Within DFT (r2SCAN), AgTaS₂ (space group #194) is found to have a resistivity times mean free path along worst axis of 107 ×10⁻¹⁶ Ω m².